DFT results

Calculations on triclinic FeCrO<sub>4</sub>(OH) in P-1 with r²SCAN yield a density of 3.40 g/cm³ and a cohesive energy of 4.69 eV/atom.

With GGA-PBEsol, we obtain for trigonal PbSnMoO<sub>6</sub> in P312 a density of 6.678 g/cm³, a mean distance to the nearest neighbour of 2.011 Å, a lattice constant a of 5.361 Å, a lattice constant c of 5.174 Å and a mean distance from the Pb site to its 6 nearest neighbours of 2.541 Å.